Calculated properties

r2SCAN meta-GGA gives hexagonal La1 O19 Ta7 [P-6c2] (remark: signs depend on the cell's orientation) an ionic part of the EO coefficient r22 of -0.46 pm/V.
r2SCAN meta-GGA gives ZnTiN2 [I-42d] (remark: signs depend on the cell's orientation) an ionic part of the EO coefficient r63 of -2.26 pm/V and an ionic part of the EO coefficient r41 of -1.65 pm/V.
r2SCAN and r2SCAN+rVV10 gives rhombohedral In7 Te10 [R32] (remark: signs depend on the cell's orientation) an ionic part of the EO coefficient r11 of -0.39 pm/V and an ionic part of the EO coefficient r41 of -0.98 pm/V.
r2SCAN meta-GGA predicts that Ti3Ni4Bi2Sb2 [I-42m] (remark: signs depend on the cell's orientation) has an ionic part of the EO coefficient r41 of -0.47 pm/V and an ionic part of the EO coefficient r63 of -0.52 pm/V.
r2SCAN meta-GGA gives trigonal ordered Mg0.5Zn0.5O [P3m1] (remark: signs depend on the cell's orientation) an ionic part of the EO coefficient r33 of -1.79 pm/V, an ionic part of the EO coefficient r51 of 0.53 pm/V, an ionic part of the EO coefficient r13 of 0.33 pm/V and an ionic part of the EO coefficient r22 of 0.22 pm/V.
r2SCAN and r2SCAN+rVV10 predicts that rhombohedral ordered MgTe0.75Se0.25 [R3m] (remark: signs depend on the cell's orientation) has an ionic part of the EO coefficient r33 of -0.81 pm/V, an ionic part of the EO coefficient r22 of -0.39 pm/V, an ionic part of the EO coefficient r13 of 0.15 pm/V and an ionic part of the EO coefficient r51 of 0.26 pm/V.
r2SCAN meta-GGA gives rhombohedral K1 O12 P3 Sn4 [R3c] (remark: signs depend on the cell's orientation) an ionic part of the EO coefficient r13 of 1.01 pm/V, an ionic part of the EO coefficient r51 of 0.48 pm/V, an ionic part of the EO coefficient r33 of 0.29 pm/V and an ionic part of the EO coefficient r22 of -0.08 pm/V.
r2SCAN meta-GGA predicts that orthorhombic B3 Ba3 Cl1 O9 Pb2 [C222_1] (remark: signs depend on the cell's orientation) has an ionic part of the EO coefficient r52 of -0.66 pm/V, an ionic part of the EO coefficient r41 of 0.76 pm/V and an ionic part of the EO coefficient r63 of 0.10 pm/V.
r2SCAN meta-GGA gives tetragonal Ag1 Ca1 F6 Rh1 [P4_2nm] (remark: signs depend on the cell's orientation) an ionic part of the EO coefficient r13 of 0.21 pm/V, an ionic part of the EO coefficient r51 of -0.08 pm/V and an ionic part of the EO coefficient r33 of 0.05 pm/V.
r2SCAN meta-GGA predicts that orthorhombic F6 K1 Na1 Sn1 [Pna2_1] (remark: signs depend on the cell's orientation) has an ionic part of the EO coefficient r51 of -0.29 pm/V, an ionic part of the EO coefficient r13 of 0.27 pm/V, an ionic part of the EO coefficient r23 of 0.21 pm/V, an ionic part of the EO coefficient r42 of 0.21 pm/V and an ionic part of the EO coefficient r33 of 0.23 pm/V.
r2SCAN meta-GGA predicts that rhombohedral Al2 Ba1 O7 Sb2 [R32] (remark: signs depend on the cell's orientation) has an ionic part of the EO coefficient r11 of 0.29 pm/V and an ionic part of the EO coefficient r41 of 0.55 pm/V.
r2SCAN meta-GGA gives rhombohedral Ca3SiO5 [R3m] (remark: signs depend on the cell's orientation) an ionic part of the EO coefficient r33 of 1.36 pm/V, an ionic part of the EO coefficient r13 of -0.81 pm/V, an ionic part of the EO coefficient r51 of -0.48 pm/V and an ionic part of the EO coefficient r22 of -0.34 pm/V.
r2SCAN meta-GGA gives rhombohedral Ga3 O7 V1 [R3m] (remark: signs depend on the cell's orientation) an ionic part of the EO coefficient r33 of -2.04 pm/V, an ionic part of the EO coefficient r22 of 0.45 pm/V, an ionic part of the EO coefficient r51 of 0.42 pm/V and an ionic part of the EO coefficient r13 of 0.16 pm/V.
r2SCAN and r2SCAN+rVV10 predicts that tetragonal Ga1 La5 Se8 [I-4] (remark: signs depend on the cell's orientation) has an ionic part of the EO coefficient r63 of -0.61 pm/V, an ionic part of the EO coefficient r13 of 0.98 pm/V, an ionic part of the EO coefficient r41 of 0.11 pm/V and an ionic part of the EO coefficient r51 of 0.16 pm/V.
r2SCAN meta-GGA gives beta-B2O3 [Cmc21] (remark: signs depend on the cell's orientation) an ionic part of the EO coefficient r13 of 0.09 pm/V, an ionic part of the EO coefficient r33 of 0.08 pm/V, an ionic part of the EO coefficient r51 of 0.00 pm/V, an ionic part of the EO coefficient r23 of -0.11 pm/V and an ionic part of the EO coefficient r42 of -0.11 pm/V.
r2SCAN meta-GGA predicts that wurtzite-derived Mg2PN3 (remark: signs depend on the cell's orientation) has an ionic part of the EO coefficient r33 of -1.44 pm/V, an ionic part of the EO coefficient r13 of 0.44 pm/V, an ionic part of the EO coefficient r42 of 0.12 pm/V, an ionic part of the EO coefficient r23 of 0.45 pm/V and an ionic part of the EO coefficient r51 of 0.26 pm/V.
r2SCAN meta-GGA predicts that Rb2Ca2Si3O9 [Pc] (remark: signs depend on the cell's orientation) has an ionic part of the EO coefficient r23 of 0.96 pm/V, an ionic part of the EO coefficient r33 of -0.59 pm/V, an ionic part of the EO coefficient r42 of 0.30 pm/V, an ionic part of the EO coefficient r21 of 0.63 pm/V, an ionic part of the EO coefficient r51 of -0.18 pm/V and an ionic part of the EO coefficient r53 of 0.33 pm/V.
r2SCAN meta-GGA gives CaMgTi2O6 [R3] (remark: signs depend on the cell's orientation) an ionic part of the EO coefficient r33 of 0.49 pm/V, an ionic part of the EO coefficient r11 of 0.57 pm/V, an ionic part of the EO coefficient r13 of -0.67 pm/V, an ionic part of the EO coefficient r51 of 0.61 pm/V, an ionic part of the EO coefficient r41 of 0.43 pm/V and an ionic part of the EO coefficient r22 of 0.11 pm/V.
r2SCAN and r2SCAN+rVV10 predicts that orthorhombic O17 Pb15 Ti1 [Pmm2] (remark: signs depend on the cell's orientation) has an ionic part of the EO coefficient r51 of 0.82 pm/V, an ionic part of the EO coefficient r23 of 0.57 pm/V, an ionic part of the EO coefficient r13 of 0.42 pm/V, an ionic part of the EO coefficient r42 of 0.27 pm/V and an ionic part of the EO coefficient r33 of 0.38 pm/V.
r2SCAN and r2SCAN+rVV10 gives K2S3 [Cmc21] (remark: signs depend on the cell's orientation) an ionic part of the EO coefficient r33 of 0.43 pm/V, an ionic part of the EO coefficient r51 of 1.03 pm/V, an ionic part of the EO coefficient r13 of 0.67 pm/V, an ionic part of the EO coefficient r23 of 0.30 pm/V and an ionic part of the EO coefficient r42 of 0.52 pm/V.